Simulation summary

crystal; symmetry; theory; result
ordered PbZr0.75Ti0.25O3; Cm; DFT-r2SCAN; "energy above hull 34 meV/atom; cohesive energy 6.02 eV/atom; density 7.82 g/cm³; formation energy with spin-orbit coupling -2.598 eV/atom"
ordered Rb0.5K1.5AuAs; Pm; r2SCAN+rVV10; "energy above hull 4 meV/atom; cohesive energy 2.76 eV/atom; density 5.26 g/cm³; formation energy with spin-orbit coupling -0.590 eV/atom"
LiGdO2; Pnma; DFT-r2SCAN; "energy above hull 0.0 meV/atom; cohesive energy 5.89 eV/atom; density 6.30 g/cm³"
CaMg2AsP; P3m1; DFT-r2SCAN; "energy above hull 4 meV/atom; cohesive energy 3.49 eV/atom; density 2.88 g/cm³"